Computed values

Rb2SiS3 (No. 12) was studied in r2SCAN+rVV10, where its total spin moment equals 0.00 μB/formula unit.

AgH7C5O2 (No. 14) was studied in r2SCAN+rVV10, where its magnetic moment per formula unit equals 0.00 μB.

Within PBE, NiFe (No. 12) is found to have a M_tot per f.u. of 3.27 μ_B.

Within r²SCAN, AgGaTeS (No. 9) is found to have a total magnetic moment of 0.00 μB/formula unit.